Q: What does r2SCAN+rVV10 give for K₃Ca₂UTe₆ [C2/m, #12]?
A: The molar heat capacity at constant volume at 50 K is 150 J/(mol K), the molar heat capacity at constant volume at 100 K is 242 J/(mol K), the molar heat capacity at constant volume at 200 K is 283 J/(mol K), the molar heat capacity at constant volume at 298 K is 292 J/(mol K), the molar heat capacity at constant volume at 600 K is 298 J/(mol K) and the molar heat capacity at constant volume at 1000 K is 299 J/(mol K).

Q: What does r²SCAN give for Li₃LaAs₂ [P3̄m1, #164]?
A: The molar heat capacity at constant volume at 50 K is 34.8 J/(mol K), the molar heat capacity at constant volume at 100 K is 78.0 J/(mol K), the molar heat capacity at constant volume at 200 K is 118.8 J/(mol K), the molar heat capacity at constant volume at 298 K is 133.8 J/(mol K), the molar heat capacity at constant volume at 600 K is 145.2 J/(mol K) and the molar heat capacity at constant volume at 1000 K is 148.2 J/(mol K).

Q: What does r²SCAN give for Sc3GeN [P4/mbm]?
A: The molar heat capacity at constant volume at 50 K is 21.5 J/(mol K), the molar heat capacity at constant volume at 100 K is 57.0 J/(mol K), the molar heat capacity at constant volume at 200 K is 94.0 J/(mol K), the molar heat capacity at constant volume at 298 K is 108.5 J/(mol K), the molar heat capacity at constant volume at 600 K is 120.0 J/(mol K) and the molar heat capacity at constant volume at 1000 K is 123.0 J/(mol K).

Task: estimate the r2SCAN+rVV10 result for CHKN₂ (monopotassium cyanamide) [P2₁2₁2₁, #19].
Answer: molar heat capacity at constant volume at 50 K 24.0 J/(mol K), molar heat capacity at constant volume at 100 K 47.5 J/(mol K), molar heat capacity at constant volume at 200 K 66.5 J/(mol K), molar heat capacity at constant volume at 298 K 77.5 J/(mol K), molar heat capacity at constant volume at 600 K 97.0 J/(mol K) and molar heat capacity at constant volume at 1000 K 108.5 J/(mol K)

Q: What does r2SCAN+U give for brownmillerite-type Ca₂FeGaO₅?
A: The molar heat capacity at constant volume at 50 K is 22.5 J/(mol K), the molar heat capacity at constant volume at 100 K is 73.8 J/(mol K), the molar heat capacity at constant volume at 200 K is 144.0 J/(mol K), the molar heat capacity at constant volume at 298 K is 178.2 J/(mol K), the molar heat capacity at constant volume at 600 K is 210.6 J/(mol K) and the molar heat capacity at constant volume at 1000 K is 219.6 J/(mol K).

Q: What does r2SCAN+U give for MnNbO3 [P-1]?
A: The molar heat capacity at constant volume at 50 K is 12.0 J/(mol K), the molar heat capacity at constant volume at 100 K is 39.0 J/(mol K), the molar heat capacity at constant volume at 200 K is 78.0 J/(mol K), the molar heat capacity at constant volume at 298 K is 98.0 J/(mol K), the molar heat capacity at constant volume at 600 K is 116.5 J/(mol K) and the molar heat capacity at constant volume at 1000 K is 121.5 J/(mol K).

Q: What does r2SCAN+rVV10 give for MgIn₄SnSe₈ [R3m, #160]?
A: The molar heat capacity at constant volume at 50 K is 148 J/(mol K), the molar heat capacity at constant volume at 100 K is 260 J/(mol K), the molar heat capacity at constant volume at 200 K is 322 J/(mol K), the molar heat capacity at constant volume at 298 K is 336 J/(mol K), the molar heat capacity at constant volume at 600 K is 346 J/(mol K) and the molar heat capacity at constant volume at 1000 K is 349 J/(mol K).

Q: What does r2SCAN+rVV10 give for BaYAgSe₂S [Cmcm, #63]?
A: The molar heat capacity at constant volume at 50 K is 61.2 J/(mol K), the molar heat capacity at constant volume at 100 K is 109.2 J/(mol K), the molar heat capacity at constant volume at 200 K is 136.8 J/(mol K), the molar heat capacity at constant volume at 298 K is 143.4 J/(mol K), the molar heat capacity at constant volume at 600 K is 148.2 J/(mol K) and the molar heat capacity at constant volume at 1000 K is 148.8 J/(mol K).

Q: What does r2SCAN+rVV10 give for Ba₂Ag₂ThSe₅ [C2/m, #12]?
A: The molar heat capacity at constant volume at 50 K is 126 J/(mol K), the molar heat capacity at constant volume at 100 K is 200 J/(mol K), the molar heat capacity at constant volume at 200 K is 235 J/(mol K), the molar heat capacity at constant volume at 298 K is 243 J/(mol K), the molar heat capacity at constant volume at 600 K is 248 J/(mol K) and the molar heat capacity at constant volume at 1000 K is 249 J/(mol K).

Task: estimate the r2SCAN+U result for NiNb₂O₆ (nickel(II) niobate) [P321, #150].
Answer: molar heat capacity at constant volume at 50 K 17.1 J/(mol K), molar heat capacity at constant volume at 100 K 60.3 J/(mol K), molar heat capacity at constant volume at 200 K 132.3 J/(mol K), molar heat capacity at constant volume at 298 K 169.2 J/(mol K), molar heat capacity at constant volume at 600 K 207.0 J/(mol K) and molar heat capacity at constant volume at 1000 K 217.8 J/(mol K)

Task: estimate the r2SCAN+rVV10 result for Rb₂TeSe₂ [Cmc2₁, #36].
Answer: molar heat capacity at constant volume at 50 K 75.5 J/(mol K), molar heat capacity at constant volume at 100 K 106.0 J/(mol K), molar heat capacity at constant volume at 200 K 119.0 J/(mol K), molar heat capacity at constant volume at 298 K 122.0 J/(mol K), molar heat capacity at constant volume at 600 K 124.0 J/(mol K) and molar heat capacity at constant volume at 1000 K 124.5 J/(mol K)

Task: estimate the r2SCAN+rVV10 result for CdIn₄Sb₄Se [R3m, #160].
Answer: molar heat capacity at constant volume at 50 K 116 J/(mol K), molar heat capacity at constant volume at 100 K 191 J/(mol K), molar heat capacity at constant volume at 200 K 232 J/(mol K), molar heat capacity at constant volume at 298 K 241 J/(mol K), molar heat capacity at constant volume at 600 K 247 J/(mol K) and molar heat capacity at constant volume at 1000 K 249 J/(mol K)

Task: estimate the r2SCAN+rVV10 result for SrAt₂ (strontium astatide) [P3̄m1, #164].
Answer: molar heat capacity at constant volume at 50 K 53.7 J/(mol K), molar heat capacity at constant volume at 100 K 67.8 J/(mol K), molar heat capacity at constant volume at 200 K 72.9 J/(mol K), molar heat capacity at constant volume at 298 K 74.1 J/(mol K), molar heat capacity at constant volume at 600 K 74.7 J/(mol K) and molar heat capacity at constant volume at 1000 K 74.7 J/(mol K)

Q: What does r2SCAN+U give for MnTaMoO₆ [P4₂nm, #102]?
A: The molar heat capacity at constant volume at 50 K is 24.3 J/(mol K), the molar heat capacity at constant volume at 100 K is 68.4 J/(mol K), the molar heat capacity at constant volume at 200 K is 136.8 J/(mol K), the molar heat capacity at constant volume at 298 K is 171.9 J/(mol K), the molar heat capacity at constant volume at 600 K is 207.9 J/(mol K) and the molar heat capacity at constant volume at 1000 K is 217.8 J/(mol K).

Task: estimate the r²SCAN result for Tb(SO₄)F·H₂O [P2₁/c, #14].
Answer: molar heat capacity at constant volume at 50 K 27 J/(mol K), molar heat capacity at constant volume at 100 K 70 J/(mol K), molar heat capacity at constant volume at 200 K 124 J/(mol K), molar heat capacity at constant volume at 298 K 156 J/(mol K), molar heat capacity at constant volume at 600 K 201 J/(mol K) and molar heat capacity at constant volume at 1000 K 221 J/(mol K)

Task: estimate the r2SCAN+U result for ZnIn₂VO₆ [P1, #1].
Answer: molar heat capacity at constant volume at 50 K 30 J/(mol K), molar heat capacity at constant volume at 100 K 80 J/(mol K), molar heat capacity at constant volume at 200 K 155 J/(mol K), molar heat capacity at constant volume at 298 K 194 J/(mol K), molar heat capacity at constant volume at 600 K 233 J/(mol K) and molar heat capacity at constant volume at 1000 K 243 J/(mol K)

Task: estimate the r²SCAN result for Cu₂GaBSe₄ [I4̄, #82].
Answer: molar heat capacity at constant volume at 50 K 55.2 J/(mol K), molar heat capacity at constant volume at 100 K 115.2 J/(mol K), molar heat capacity at constant volume at 200 K 162.4 J/(mol K), molar heat capacity at constant volume at 298 K 180.0 J/(mol K), molar heat capacity at constant volume at 600 K 193.6 J/(mol K) and molar heat capacity at constant volume at 1000 K 197.6 J/(mol K)

Q: What does r2SCAN+U give for Ca₂MnInO₅ [P2₁, #4]?
A: The molar heat capacity at constant volume at 50 K is 26.1 J/(mol K), the molar heat capacity at constant volume at 100 K is 75.6 J/(mol K), the molar heat capacity at constant volume at 200 K is 148.5 J/(mol K), the molar heat capacity at constant volume at 298 K is 181.8 J/(mol K), the molar heat capacity at constant volume at 600 K is 212.4 J/(mol K) and the molar heat capacity at constant volume at 1000 K is 219.6 J/(mol K).

Task: estimate the r²SCAN result for Mg₂ZnSeS₂ [Cmc2₁, #36].
Answer: molar heat capacity at constant volume at 50 K 33.6 J/(mol K), molar heat capacity at constant volume at 100 K 75.6 J/(mol K), molar heat capacity at constant volume at 200 K 120.0 J/(mol K), molar heat capacity at constant volume at 298 K 134.4 J/(mol K), molar heat capacity at constant volume at 600 K 145.8 J/(mol K) and molar heat capacity at constant volume at 1000 K 148.2 J/(mol K)

Q: What does r2SCAN+rVV10 give for PtTe₂S₆ [C2/m, #12]?
A: The molar heat capacity at constant volume at 50 K is 53.1 J/(mol K), the molar heat capacity at constant volume at 100 K is 118.8 J/(mol K), the molar heat capacity at constant volume at 200 K is 183.6 J/(mol K), the molar heat capacity at constant volume at 298 K is 204.3 J/(mol K), the molar heat capacity at constant volume at 600 K is 218.7 J/(mol K) and the molar heat capacity at constant volume at 1000 K is 222.3 J/(mol K).

Q: What does r²SCAN give for Sb₂O₅ (antimonic oxide) [C2/c, #15]?
A: The molar heat capacity at constant volume at 50 K is 14.0 J/(mol K), the molar heat capacity at constant volume at 100 K is 45.5 J/(mol K), the molar heat capacity at constant volume at 200 K is 96.6 J/(mol K), the molar heat capacity at constant volume at 298 K is 126.0 J/(mol K), the molar heat capacity at constant volume at 600 K is 158.9 J/(mol K) and the molar heat capacity at constant volume at 1000 K is 168.7 J/(mol K).
In the lab, Sb2O5 (C2/c) shows a heat capacity of 117.7 J/(mol K).

Task: estimate the r²SCAN result for Sr₂B₂O₅ (distrontium diborate) [P2₁/c, #14].
Answer: molar heat capacity at constant volume at 50 K 29.7 J/(mol K), molar heat capacity at constant volume at 100 K 74.7 J/(mol K), molar heat capacity at constant volume at 200 K 121.5 J/(mol K), molar heat capacity at constant volume at 298 K 148.5 J/(mol K), molar heat capacity at constant volume at 600 K 191.7 J/(mol K) and molar heat capacity at constant volume at 1000 K 210.6 J/(mol K)

Task: estimate the r²SCAN result for Ca2CrN3 [P-1].
Answer: molar heat capacity at constant volume at 50 K 13.2 J/(mol K), molar heat capacity at constant volume at 100 K 46.8 J/(mol K), molar heat capacity at constant volume at 200 K 90.6 J/(mol K), molar heat capacity at constant volume at 298 K 112.8 J/(mol K), molar heat capacity at constant volume at 600 K 137.4 J/(mol K) and molar heat capacity at constant volume at 1000 K 144.6 J/(mol K)

Q: What does r2SCAN+rVV10 give for AlSiSe₃ [P3̄1m, #162]?
A: The molar heat capacity at constant volume at 50 K is 30.5 J/(mol K), the molar heat capacity at constant volume at 100 K is 68.0 J/(mol K), the molar heat capacity at constant volume at 200 K is 100.0 J/(mol K), the molar heat capacity at constant volume at 298 K is 111.5 J/(mol K), the molar heat capacity at constant volume at 600 K is 121.0 J/(mol K) and the molar heat capacity at constant volume at 1000 K is 123.5 J/(mol K).

Q: What does r²SCAN give for V4Fe2Si5 [Ibam]?
A: The molar heat capacity at constant volume at 50 K is 22 J/(mol K), the molar heat capacity at constant volume at 100 K is 98 J/(mol K), the molar heat capacity at constant volume at 200 K is 195 J/(mol K), the molar heat capacity at constant volume at 298 K is 232 J/(mol K), the molar heat capacity at constant volume at 600 K is 263 J/(mol K) and the molar heat capacity at constant volume at 1000 K is 271 J/(mol K).

Task: estimate the r2SCAN+rVV10 result for Cu2HgSiTe2Se2 [C2].
Answer: molar heat capacity at constant volume at 50 K 82.4 J/(mol K), molar heat capacity at constant volume at 100 K 139.2 J/(mol K), molar heat capacity at constant volume at 200 K 177.6 J/(mol K), molar heat capacity at constant volume at 298 K 188.8 J/(mol K), molar heat capacity at constant volume at 600 K 196.8 J/(mol K) and molar heat capacity at constant volume at 1000 K 198.4 J/(mol K)

Task: estimate the r2SCAN+rVV10 result for ScSb₃Te₆ [R3̄m, #166].
Answer: molar heat capacity at constant volume at 50 K 137 J/(mol K), molar heat capacity at constant volume at 100 K 207 J/(mol K), molar heat capacity at constant volume at 200 K 237 J/(mol K), molar heat capacity at constant volume at 298 K 244 J/(mol K), molar heat capacity at constant volume at 600 K 248 J/(mol K) and molar heat capacity at constant volume at 1000 K 249 J/(mol K)

Q: What does r2SCAN+U give for AgMgCo2F8 [Amm2]?
A: The molar heat capacity at constant volume at 50 K is 48 J/(mol K), the molar heat capacity at constant volume at 100 K is 127 J/(mol K), the molar heat capacity at constant volume at 200 K is 222 J/(mol K), the molar heat capacity at constant volume at 298 K is 258 J/(mol K), the molar heat capacity at constant volume at 600 K is 288 J/(mol K) and the molar heat capacity at constant volume at 1000 K is 295 J/(mol K).

Q: What does r²SCAN give for Ba₃In₂(PO₄)₄ [P2₁/c, #14]?
A: The molar heat capacity at constant volume at 50 K is 98 J/(mol K), the molar heat capacity at constant volume at 100 K is 212 J/(mol K), the molar heat capacity at constant volume at 200 K is 348 J/(mol K), the molar heat capacity at constant volume at 298 K is 430 J/(mol K), the molar heat capacity at constant volume at 600 K is 548 J/(mol K) and the molar heat capacity at constant volume at 1000 K is 592 J/(mol K).

Task: estimate the r²SCAN result for Ba₂H₃I [P3̄m1, #164].
Answer: molar heat capacity at constant volume at 50 K 51.0 J/(mol K), molar heat capacity at constant volume at 100 K 68.4 J/(mol K), molar heat capacity at constant volume at 200 K 87.0 J/(mol K), molar heat capacity at constant volume at 298 K 105.0 J/(mol K), molar heat capacity at constant volume at 600 K 133.2 J/(mol K) and molar heat capacity at constant volume at 1000 K 142.8 J/(mol K)

Task: estimate the r²SCAN result for HfTi₃N₄ [Pm3̄m, #221].
Answer: molar heat capacity at constant volume at 50 K 15.2 J/(mol K), molar heat capacity at constant volume at 100 K 56.8 J/(mol K), molar heat capacity at constant volume at 200 K 118.4 J/(mol K), molar heat capacity at constant volume at 298 K 152.0 J/(mol K), molar heat capacity at constant volume at 600 K 184.8 J/(mol K) and molar heat capacity at constant volume at 1000 K 194.4 J/(mol K)

Q: What does r²SCAN give for LaPdGe₂ [Cmcm, #63]?
A: The molar heat capacity at constant volume at 50 K is 40.0 J/(mol K), the molar heat capacity at constant volume at 100 K is 73.6 J/(mol K), the molar heat capacity at constant volume at 200 K is 91.6 J/(mol K), the molar heat capacity at constant volume at 298 K is 96.0 J/(mol K), the molar heat capacity at constant volume at 600 K is 98.8 J/(mol K) and the molar heat capacity at constant volume at 1000 K is 99.6 J/(mol K).